Simulation summary

r²SCAN run on InSn [P-6m2] finished: unit cell volume = 53.41 Å³, number of formula units Z = 1, volume per atom = 26.70 Å³
HSE run on W3Ta [R-3m] finished: cell volume (hexagonal axes, 12 atoms) = 194.7 Å³
r²SCAN run on Mg4SnC2Sb [P-6m2] finished: volume of the unit cell = 144.5 Å³, number of atoms in the cell = 8, volume per atom = 18.06 Å³
GGA-PBE run on tetragonal LLTO (LiLaTi2O6) finished: unit cell volume = 118.2 Å³, number of atoms in the cell = 10, volume per atom = 11.82 Å³
r²SCAN run on cobalt metal (Co) [Fm-3m] finished: unit cell volume (4 atoms) = 43.41 Å³
r2SCAN+U run on LaFeMoO6 [C2/m] finished: volume of the conventional unit cell = 470.2 Å³, number of formula units Z = 4
r²SCAN run on SnWO5 [I4mm] finished: volume of the unit cell = 260.8 Å³, number of formula units Z = 2, volume per atom = 18.63 Å³
r²SCAN run on hexagonal lanthanum(III) oxide [P-3m1] finished: cell volume V = 81.90 Å³, number of formula units Z = 1
r²SCAN run on K2ThSnSe2S2 [P2/m] finished: volume of the unit cell (8 atoms) = 239.3 Å³
PET-OMAD-S (machine-learned potential) run on rock-salt ZrS [Fm-3m] finished: volume of the conventional unit cell = 137.7 Å³, number of formula units Z = 4
optB88-vdW run on ScRh3 [Pm-3m] finished: unit-cell volume (Z = 1) = 60.24 Å³
GGA-PBEsol run on Ba6Tc2N6O [R-3] finished: cell volume V (hexagonal axes, Z = 3) = 949.4 Å³, volume per atom = 21.10 Å³
DFT-LDA run on RuAs4 [C2221] finished: volume of the unit cell (20 atoms) = 365.1 Å³
r²SCAN run on FeBeB [Pnma] finished: unit cell volume = 90.48 Å³, number of atoms in the cell = 12, volume per atom = 7.540 Å³
r2SCAN+rVV10 run on Co4Ge3Sb6Se3 [R-3] finished: cell volume (hexagonal axes, 96 atoms) = 1972 Å³
r²SCAN run on RhZn7 [Fm-3m] finished: conventional cell volume = 439.4 Å³, number of formula units Z = 4